Computed values

formula & space group & theory & net magnetic moment [μB/formula unit] \\
\hline
chromium vanadium tungsten sulfide Cr4VWS12 & Amm2, #38 & DFT-r2SCAN & 0.98 \\